Calculated properties

CsCl-type rubidium iodide (Pm-3m, No. 221) / EOM-CCSD / mean energy of the F centre's absorption band by EOM-CCSD: 2.20 eV / photon energy of the lowest part of the F centre's band by EOM-CCSD: 2.20 eV / splitting of the F centre's band by EOM-CCSD: 0.00 eV